Ag6MnCl12 (R-3) / r2SCAN+U+rVV10 / total magnetic moment per atom: 0.06 μB/atom
KAuS (Cmcm) / rev-vdW-DF2 / total magnetic moment per atom: 0.00 μB/atom
BaPtGeO6 (P312) / r²SCAN / total magnetic moment per atom: 0.00 μB/atom
Ti5Zn2In (I4/mmm) / r²SCAN / total magnetic moment per atom: 0.00 μB/atom
Zn2Fe(PO4)2 (P-1) / r2SCAN+U / total magnetic moment per atom: 0.31 μB/atom
TmBi2O4Br (P4/mmm), -0.75% isotropic strain within the (001) plane / r²SCAN / total magnetic moment per atom: 0.25 μB/atom
Mg3(PO4)2 (P-1) / r²SCAN / total magnetic moment per atom: 0.00 μB/atom
YCuAlP (P4/nmm) / r2SCAN+rVV10 / total magnetic moment per atom: 0.00 μB/atom